Zr5Sb3P (space group P63/mcm)
functional: PBEsol, quasi-harmonic to first order, at constant pressure, with the electrons' part, if any
isobaric heat capacity C_p at 300 K (PBEsol): 218.7 J/(mol K)